Computed values

compound, symmetry, system, method, remark, result, lab value
amorphous Ga2O3, -, "Ti on Ga's site, mean over sites", r2SCAN, the same calculation in HSE06 failed its lab check; a learned potential made the glass; only 3 of 6 sites gave a value, (+/0) CTL above the VBM 3.04 eV, -
Rb3Nd2YO6, C2/m, -, r2SCAN, -, density of states effective mass for electrons 1.3 m_0; effective density of states in the conduction band at 300 K 3.6e+19 cm^-3; energy of the next conduction band above the lowest one 0.75 eV; hole mass 3.7 m_0; valence band DOS mass 14 m_0; effective density of states for holes at T = 300 K 1.3e+21 cm^-3, -
SrOsF6, P-1, -, r2SCAN, "Some of its fitted couplings may be false, so none of these values can be relied on", site-averaged Os spin moment (incl. induced contributions) 2 μB, -
6H-SiC, P63mc, -, r2SCAN, -, ρ 3.22 g cm⁻³; energy relative to the most stable decomposition products -300 meV per atom; cohesive energy (E_coh) 6.44 eV per atom, "density = 3.21 g/cm³ (6H), cohesive energy = 1238.6 kJ/mol, or 6.4185 eV per atom (6H, 298 K, enthalpy of atomisation from thermochemical data)"
orthorhombic Au2SnSb, Pmmm, -, r2SCAN, -, Au 5d PDOS per atom integrated over occupied states 9.6; occupied Au 5d band center relative to the Fermi level -4.88 eV; Sn 5s PDOS per atom integrated over occupied states 1.8; occupied Sn 5s band center relative to the Fermi level -7.04 eV; Sn 5p PDOS per atom integrated over occupied states 2.5; occupied Sn 5p band center relative to the Fermi level -3.46 eV, -
double perovskite strontium yttrium tantalate, -, substitutional Ni on the Ta site, r2SCAN with HSE06 band edges, further charges may be stable, 300 K emission peak width (FWHM) for capture of a VBM hole by the -2 charge state 0.64 eV, -
hexagonal copper(II) sulfide, -, -, r2SCAN + spin-orbit coupling, "The undoped crystal's own electrons and holes change the coefficient by 10 μV/K or more up to 10²¹ per cm³ at 300 K, up to 10²¹ at 600 K and up to 10²¹ at 900 K, and the second set's often at heavier doping and lower temperature too. Those values hang on the overlap, and on giving electrons and holes the same relaxation time. r2SCAN can close a real gap. HSE06 gives these bands no gap", "thermopower S (undoped, T = 300 K) 8 uV/K; thermopower S (undoped, T = 600 K) 16 uV/K; thermopower S (undoped, T = 900 K) 24 uV/K", -
cubic Sc6Ga2O, Fm-3m, face: (1 1 1), r2SCAN, -, (111) surface energy (lowest-energy termination) 1.18 J m-2; work function Φ of the (111) surface (lowest-energy termination) 3.81 eV, -